First-principles data

Compound & Symmetry & Theory & Result \\
\hline
hexagonal Zr6SiBi2 & P-62m & DFT-r2SCAN & interband ε2 (3 eV) 13; interband ε2 (5 eV) 8.5 \\
orthorhombic LaPd5Sn2 & Immm & DFT-r2SCAN & interband ε2 (0.5 eV) 52; interband ε2 (0.75 eV) 27; interband ε2 (1 eV) 29; interband ε2 (1.25 eV) 28; interband ε2 (1.5 eV) 20; interband ε2 (2 eV) 15 \\